Simulation summary

| Formula | Space group | Theory | Result |
|---|---|---|---|
| In2AlP3 | I-4m2 | SCAN | unit cell volume 283.8 Å³; number of formula units Z 2 |
| La2Co3Ni7 | Pmma | DFT (r2SCAN) | unit cell volume (24 atoms) 343.4 Å³; volume per atom 14.31 Å³ |
| HfNiSi | F-43m | DFT-PBEsol | unit cell volume (12 atoms) 188.6 Å³ |
| Cd3SSe2 | P3m1 | SevenNet-0 (machine-learned potential) | unit cell volume 172.2 Å³; number of formula units Z 1 |